{"formula": "orthorhombic Ag1 Au1 N2 Zr4", "sg": "Amm2, orthorhombic", "xc": "r2SCAN", "G [GPa]": 77.3, "Young's modulus [GPa]": 200, "negative ratio of transverse to axial strain": 0.30, "density [g/cc]": 8.99, "bulk modulus (K) [GPa]": 164, "elastic anisotropy (universal index)": 0.73}
{"formula": "tetragonal zirconium silicon sulfide", "sg": "P4/nmm, tetragonal", "xc": "vdW-DF-cx", "unit cell dimension a [Å]": 3.536, "c lattice constant [Å]": 8.039, "lab value": "a = 3.55, c = 8.07 Å (PbFCl type, X-ray diffraction)"}
{"formula": "trigonal As2 Bi1 Cs3 O8", "sg": "P3̄m1, trigonal", "xc": "r2SCAN", "calculated E_gap [eV]": 3.21}
{"formula": "orthorhombic F1 O7 Ta3", "sg": "Cmmm, orthorhombic", "case": "conduction electrons", "xc": "r2SCAN+SOC", "Seebeck coefficient (1e+18 cm⁻³ doping, 300 K) [uV/K]": -536, "Seebeck coefficient (1e+19 cm⁻³ doping, 300 K) [uV/K]": -340, "Seebeck coefficient (1e+20 cm⁻³ doping, 300 K) [uV/K]": -161, "Seebeck coefficient (1e+21 cm⁻³ doping, 300 K) [uV/K]": -38}
{"formula": "hexagonal Au5 Fe1", "sg": "P6̄2m, hexagonal", "xc": "r2SCAN", "(ρλ)_max (worst transport axis) [×10⁻¹⁶ Ω m²]": 12.9, "degree of transport spin polarisation [%]": 57}
{"formula": "zinc orthosilicate-II", "case": "Cl replacing O, growth conditions giving the lowest defect formation energy", "xc": "r2SCAN with HSE06 band edges", "formation energy in the +1 charge state with the Fermi level at the valence band maximum [eV]": -1.24, "formation energy in the 0 charge state with the Fermi level at the valence band maximum [eV]": 3.44}
{"formula": "orthorhombic ordered W₀.₅Mo₀.₅Te₂", "sg": "Cmm2, orthorhombic", "case": "two-dimensional (2D) nanosheet, thickness 1 layer", "xc": "r2SCAN+rVV10", "cleavage energy [J m-2]": 0.32}
{"formula": "cubic Cs2 I6 Nb1", "sg": "Fm3̄m, cubic", "xc": "SCAN+rVV10", "remark": "doubtful: it includes the strain energy of another functional's geometry", "formation energy [eV atom⁻¹]": -1.33}